* Mo₄SeS₇ (Cm): MACE-MPA-0+D3(BJ) (machine-learned potential) volume of the conventional unit cell 432.9 Å³, number of formula units Z 2